According to r2SCAN with HSE06 band edges, interstitial H in Na3SbO3 [I-43m] has a unpaired electrons (charge +1) of 0.00, a unpaired electrons (charge 0) of 1 and a unpaired electrons (charge -1) of 0.00.
At the r2SCAN+rVV10 with HSE06 band edges level, a vacancy on the Sn sublattice (VSn) in chalcopyrite CdSnP2 shows a unpaired electrons (charge +2) of 0.00, a unpaired electrons (charge +1) of 1 and a unpaired electrons (charge 0) of 0.00.
According to r2SCAN with HSE06 band edges, H at an interstitial site (H_i) in Ti2O(PO4)2 [P-1, triclinic] has a unpaired electrons (charge +1) of 0.00, a unpaired electrons (charge 0) of 1 and a unpaired electrons (charge -1) of 0.00.
At the r2SCAN with HSE06 band edges level, S-site As (AsS) in ZrP2S6 [P42/m, tetragonal] (4j site at (0.18, 0.84, 0)) shows a unpaired electrons (charge +2) of 1, a unpaired electrons (charge +1) of 0.00, a unpaired electrons (charge 0) of 1 and a unpaired electrons (charge -1) of 0.00.
According to r2SCAN+rVV10 with HSE06 band edges, Li on Hg's site in Hg2GeO4 [Fddd] (remark: further charges may be stable) has a unpaired electrons (charge +1) of 0.00, a unpaired electrons (charge 0) of 1 and a unpaired electrons (charge -1) of 0.00.
According to r2SCAN with HSE06 band edges, Al on Zr's site in Pb5ZrTi4O15 [Cmm2] (remark: further charges may be stable) has a unpaired electrons (charge 0) of 1 and a unpaired electrons (charge -1) of 0.00.
At the r2SCAN+rVV10 with HSE06 band edges level, Sc-site Mg (MgSc) in ScPSe3S [P-1, triclinic] (remark: further charges may be stable) shows a unpaired electrons (charge 0) of 1 and a unpaired electrons (charge -1) of 0.00.
At the r2SCAN with HSE06 band edges level, Ga-site Mg (MgGa) in Ag2InGaS4 [I-4, tetragonal] shows a unpaired electrons (charge 0) of 1 and a unpaired electrons (charge -1) of 0.00.
According to r2SCAN+rVV10 with HSE06 band edges, interstitial O in TmOI [P4/nmm] (remark: further charges may be stable) has a unpaired electrons (charge 0) of 0.00, a unpaired electrons (charge -1) of 1 and a unpaired electrons (charge -2) of 0.00.
According to r2SCAN with HSE06 band edges, a vacancy on the O sublattice (VO) in cubic Dy2O3 has a unpaired electrons (charge +2) of 0.00, a unpaired electrons (charge +1) of 1, a unpaired electrons (charge 0) of 0.00 and a unpaired electrons (charge -1) of 1.
According to r2SCAN+rVV10 with HSE06 band edges, a Te-on-Zn antisite defect (TeZn) in ordered Cd0.5Zn0.5Te [R3m, rhombohedral] has a unpaired electrons (charge +1) of 1, a unpaired electrons (charge 0) of 0.00, a unpaired electrons (charge -1) of 1 and a unpaired electrons (charge -2) of 0.00.
According to r2SCAN with HSE06 band edges, O-site N (NO) in tetragonal LaOF [P4/nmm, tetragonal] has a unpaired electrons (charge +2) of 1, a unpaired electrons (charge +1) of 0.00, a unpaired electrons (charge 0) of 1 and a unpaired electrons (charge -1) of 0.00.
According to r2SCAN with HSE06 band edges, Cu at an interstitial site (Cu_i) in Li2CN2 [I4/mmm, tetragonal] has a unpaired electrons (charge +2) of 1, a unpaired electrons (charge +1) of 0.00, a unpaired electrons (charge 0) of 1 and a unpaired electrons (charge -1) of 0.00.
At the r2SCAN with HSE06 band edges level, a vacancy on the P sublattice (VP) in zinc-blende GaP [F-43m, cubic] (remark: further charges may be stable) shows a unpaired electrons (charge +1) of 0.00, a unpaired electrons (charge 0) of 1, a unpaired electrons (charge -1) of 0.00, a unpaired electrons (charge -2) of 1 and a unpaired electrons (charge -3) of 0.00.
At the r2SCAN with HSE06 band edges level, a vacancy on the Hg sublattice (VHg) in AgCuHgSiS4 [I-4, tetragonal] (remark: further charges may be stable) shows a unpaired electrons (charge +2) of 0.00, a unpaired electrons (charge -1) of 1 and a unpaired electrons (charge -2) of 0.00.
According to r2SCAN with HSE06 band edges, a vacancy on the O sublattice (VO) in CaGe2O5 [P-1, triclinic] (Wyckoff position 2i (0.07, 0.93, 0.25)) (remark: further charges may be stable) has a unpaired electrons (charge +2) of 0.00, a unpaired electrons (charge 0) of 0.00, a unpaired electrons (charge -1) of 1 and a unpaired electrons (charge -2) of 0.00.
According to r2SCAN with HSE06 band edges, Rb-site Ba (BaRb) in Rb2Li2SiO4 [P-1, triclinic] (Wyckoff position 2i (0.29, 0.73, 0.02)) (remark: further charges may be stable) has a unpaired electrons (charge +1) of 0.00 and a unpaired electrons (charge 0) of 1.
At the r2SCAN+rVV10 with HSE06 band edges level, a vacancy on the Ca sublattice (VCa) in CaAcAgTe3 [P21/m, monoclinic] shows a unpaired electrons (charge -1) of 1 and a unpaired electrons (charge -2) of 0.00.
At the r2SCAN with HSE06 band edges level, O-site Cl (ClO) in 3R delafossite YCuO2 (remark: further charges may be stable) shows a unpaired electrons (charge +1) of 0.00, a unpaired electrons (charge 0) of 1 and a unpaired electrons (charge -1) of 0.00.
According to r2SCAN with HSE06 band edges, a vacancy on the S sublattice (VS) in Hf2N2S [Immm, orthorhombic] has a unpaired electrons (charge +2) of 0.00, a unpaired electrons (charge +1) of 1, a unpaired electrons (charge 0) of 0.00 and a unpaired electrons (charge -1) of 1.
According to r2SCAN with HSE06 band edges, O-site N (NO) in ordered Sr0.2Ca0.8O [C2/m, monoclinic] (multiplicity 2, Wyckoff letter c, fractional position 0, 0, 0.5) has a unpaired electrons (charge +2) of 1, a unpaired electrons (charge +1) of 2, a unpaired electrons (charge 0) of 1 and a unpaired electrons (charge -1) of 0.00.
According to r2SCAN with HSE06 band edges, Si-site As (AsSi) in BaSiF6 [R-3m, rhombohedral] (remark: further charges may be stable) has a unpaired electrons (charge +1) of 0.00, a unpaired electrons (charge 0) of 1, a unpaired electrons (charge -1) of 0.00 and a unpaired electrons (charge -3) of 0.00.
According to r2SCAN+rVV10 with HSE06 band edges, Te on Al's site in InAlTe3 [Cc] (remark: further charges may be stable) has a unpaired electrons (charge +1) of 0.00, a unpaired electrons (charge 0) of 1, a unpaired electrons (charge -1) of 0.00 and a unpaired electrons (charge -3) of 0.00.
According to r2SCAN+rVV10 with HSE06 band edges, Sc-site Mn (MnSc) in BaAgScSe3 [P21/m, monoclinic] has a unpaired electrons (charge 0) of 4 and a unpaired electrons (charge -1) of 5.